* rock-salt hafnium nitride (space group Fm3̄m, #225): vdW-DF unit cell volume (Z = 4) 96.90 Å³
* lithium bismuthate (space group R3̄c, #167): PBE cell volume V (hexagonal axes, 30 atoms) 371.7 Å³, volume per atom 12.39 Å³
* hafnium tantalum germanide (Hf₂TaGe₂) (space group P4/mbm, #127): r2SCAN unit cell volume (10 atoms) 178.6 Å³
* intermetallic TaW (space group Cmmm, #65): r2SCAN volume of the unit cell 67.41 Å³, number of formula units Z 2
* magnesium thallium germanide (Mg₃₁TlGe₁₆) (space group I4̄3m, #217): B3LYP unit-cell volume 2139 Å³, number of formula units Z 2
* intermetallic TiAuCuZn (space group F4̄3m, #216): rMS-RPBEl volume of the unit cell (Z = 4) 236.5 Å³, volume per atom 14.78 Å³
* intermetallic Pt₂ZnGa₂ (space group P3̄m1, #164): HISS volume of the conventional unit cell 80.39 Å³, number of formula units Z 1
* intermetallic Sc₃Mg₅ (space group Im3̄m, #229): r2SCAN unit-cell volume 369.4 Å³, number of formula units Z 2, volume per atom 23.09 Å³
* NbO₈Si₂Zr (space group I4̄m2, #119): PBEsol conventional cell volume (24 atoms) 257.5 Å³
* GaAl2SbAs2 (space group I-4m2): PBEsol volume of the conventional unit cell 298.9 Å³, number of formula units Z 2
* pure-silica chabazite (SiO₂) (space group R3̄m, #166): r2SCAN volume of the unit cell (hexagonal axes, Z = 36) 2377 Å³
* ordered Hf₀.₇₅Ti₀.₂₅C (space group Cmmm, #65): PBE cell volume (16 atoms) 192.0 Å³
* Na2YCuI5Br (space group P1): r2SCAN unit cell volume 368.1 Å³, number of atoms in the cell 10
* potassium tungsten oxide (K₃WO₅) (space group P4/nmm, #129): r²SCAN+U unit cell volume (Z = 2) 367.2 Å³
* AuAlSe2 (space group R-3m): LDA conventional cell volume (hexagonal axes, Z = 3) 264.4 Å³
* TiNbN2 (space group P-6m2): PBEsol unit cell volume (4 atoms) 40.08 Å³, volume per atom 10.02 Å³
* CF₇N (space group R3m, #160): rev-vdW-DF2 cell volume (hexagonal axes, 27 atoms) 423.4 Å³, volume per atom 15.68 Å³
* Sr2Ga2Te5 (space group Pbca): r2SCAN unit cell volume (Z = 8) 2424 Å³, volume per atom 33.66 Å³
* NbTa7 (space group P4/mmm): r2SCAN conventional cell volume 144.3 Å³, number of formula units Z 1
* Ba4NiPt (space group P2/m): SevenNet-0 (machine-learned potential) unit-cell volume (Z = 1) 288.1 Å³
* BiGeLaO₆ (space group P312, #149): r²SCAN+rVV10 unit-cell volume 124.3 Å³, number of atoms in the cell 9
* V17S32 (space group C2/m): r2SCAN volume of the conventional unit cell (98 atoms) 1773 Å³, volume per atom 18.09 Å³
* calcium arsenide (CaAs) (space group P6̄2m, #189): PET-MAD-S 1.6 (machine-learned potential) conventional cell volume (12 atoms) 317.5 Å³
* intermetallic RbMgSn (space group C2/m, #12): r2SCAN volume of the unit cell 431.5 Å³, number of formula units Z 4, volume per atom 35.96 Å³
* ordered Mg₀.₅Cd₀.₅S (space group P3m1, #156): PBEsol volume of the unit cell (4 atoms) 94.65 Å³
* neodymium oxybromide (space group Cmme, #67): PBEsol unit cell volume (Z = 4) 236.6 Å³
* intermetallic Nb₂VZn (space group P4/mmm, #123): HSE06 unit cell volume (4 atoms) 63.29 Å³
* Li3NiCoMnO6 (space group C2): RPBE volume of the unit cell (Z = 2) 213.1 Å³, volume per atom 8.880 Å³
* BrCa₈P₅ (space group I4̄, #82): r2SCAN unit cell volume 677.9 Å³, number of formula units Z 2
* SmZn (space group Pm-3m): r2SCAN unit cell volume (Z = 1) 47.40 Å³, volume per atom 23.70 Å³
* AlHg₃La₃Mg₂Y₃ (space group Imm2, #44): r²SCAN+SOC unit cell volume 667.5 Å³, number of atoms in the cell 24
* yttrium indium uranium telluride (Y₂In₃UTe₆) (space group C2/m, #12): r²SCAN+rVV10 volume of the conventional unit cell (Z = 2) 811.9 Å³